With r2SCAN+rVV10, we obtain for InSbSe (Pm) (remark: the crystal is unstable) an energy to give off solid Se of 0.82 eV per Se atom.